Calculated properties

HgCdS₂ [No. 122] by r²SCAN+rVV10 => E above hull 26 meV per atom, crystal binding energy relative to isolated atoms 2.54 eV/atom, theoretical density 6.19 g/cm3, ΔEf with SOC -0.493 eV/atom